Simulation summary

Compound; Symmetry; System; Method; Remark; Result; experiment
Ta7Mo; Cmmm; -1.6% biaxial strain parallel to (010); WC; -; electronic density of states near the Fermi level (within about 0.2 eV) 1.186 states/eV per atom; -
CePd6Bi; P4/mmm; -; DFT-r2SCAN; -; "spectral position of the reflectivity minimum 700 nm; reflectivity at the bottom of the spectral dip 49 %"; -
Cs2Np3O8(SeO3)2; P-1; -; DFT-r2SCAN; -; magnitude of m_s(Np) with SOC 0.74 μ_B; -
CrGa3; I4/mmm; -; DFT-HSE06; not the ground state; "electronic density of states near the Fermi level (within about 0.2 eV) 0.376 states/eV per atom; spin polarization near E_F 7.49 %; largest atomic spin magnetic moment 3.789 μ_B"; -
RbScTe2; R-3m; -; PET-OMat-S (machine-learned potential); -; mean atomic volume 35 Å³ per atom; -
LaZn4Si3; P4/mmm; -; mBEEF; -; electronic density of states near the Fermi level (within about 0.2 eV) 0.198 states/eV per atom; -
Be3Mn4Si3O12S; P-43n; at 300 K; r2SCAN+U; -; "phonon frequency below which 50% of the heat is carried 55 cm⁻¹; phonon frequency below which 90% of the heat is carried 125 cm⁻¹"; -
BeMg2Zn2Te5; R3m; -; HISS; -; "theoretical minimum direct band gap 2.983 eV; orientationally averaged effective hole mass (harmonic average) 0.347 m_0"; -
KLiMnO2; C2/m; -; r2SCAN+U; -; separation of the two highest valence bands in the VBM spin channel 0.00 eV; -
ZnVP2O7; P-1; -; r2SCAN+U; -; "size of the V NMR quadrupolar coupling C_Q 2.65 MHz; highest V NQR frequency 0.535 MHz"; -
NaCeMgBr6; P-31c; -; r2SCAN+U; -; "E_hull 30 meV/atom; density ρ 3.83 g/cm3"; -
InGaZnO4; P2/m; Mg on Zn's site next to a vacancy of In, an ordered alloy; PBE0; "the host may rearrange around Mg_Zn–v_In(0); Mg_Zn–v_In can rearrange into a lower defect; the host may rearrange around v_In(0)"; complex binding energy for (Mg_Zn-V_In) (q = 0) formed from Mg_Zn (q = 0) + V_In (q = 0) (positive = bound) -0.25 eV; -
La2AlSi; Pmc21; -; DFT-r2SCAN; -; electronic density of states at the Fermi level N(E_F) 0.45 per eV per atom; -
InGaAlVAs4; Pm; -; DFT-r2SCAN; -; "mean bond length at the Al site for 4-fold coordination 2.470 Å; mean bond length at the V site for 4-fold coordination 2.480 Å"; -
SiO2; P6322; platinum substitutional on silicon, site fraction 1/12; DFT-HSE06; -; "theoretical width of the largest electronic gap close to E_F 3.324 eV; theoretical E_LUMO − E_HOMO 2.525 eV"; undoped SiO2 (amorphous): band gap = 8.9 eV (approximate)
CaAlSiO4(OH); P212121; -; DFT-r2SCAN; -; "modulus of elasticity in shear 92.9 GPa; E 230 GPa; Poisson ratio 0.24; density ρ 3.43 g/cm3; bulk modulus of elasticity 144 GPa; universal anisotropy 0.15"; density = 3.42 g/cm³ (vuagnatite, calculated from unit cell, X-ray density)
P63/mmc BN(0001) on P-1 Te3SeO8(001); -; -; r2SCAN+rVV10 with HSE06 band edges; -; "valence band offset of the film with respect to the substrate 0.49 eV; conduction band offset of the film with respect to the substrate 2.09 eV"; -
SrCO3; R3m; +2% [1-100] uniaxial strain; DFT (LDA); -; theoretical minimum direct band gap 4.484 eV; -
ordered Sr0.25Ca0.75Se; P4/mmm; -; r2SCAN+rVV10; -; "elastic modulus c11 95.7 GPa; elastic modulus c12 41.2 GPa; elastic modulus c13 17.9 GPa; elastic modulus c33 120 GPa; elastic modulus c44 27.4 GPa; elastic modulus c66 50.7 GPa"; -
ScRuGa; Imma; -; PET-OMat-S (machine-learned potential); -; mean atomic volume 17 Å³ per atom; -
La2MgAu3Al4; P-4m2; -; DFT-r2SCAN; -; formation energy per atom -0.7 eV per atom; -
In2Al2Ga2Te5Se; Cm; +1.5% [010] uniaxial strain; rev-vdW-DF2; -; "E(ε) − E(0) 1.101 meV/atom; applied uniaxial stress (σ > 0 for tension) 0.770 GPa"; -
Zr2Cu2In; P42/mnm; -; DFT-r2SCAN; -; "axial strain ε_a (%) at a volume strain of 1% 0.33; Δc/c (%) per 1% ΔV/V 0.34"; -
Nb3Pd; Pm-3n; -; DFT-HSE06; -; softest optical mode frequency at q = 0 (negative if unstable) 61.84 cm⁻¹; -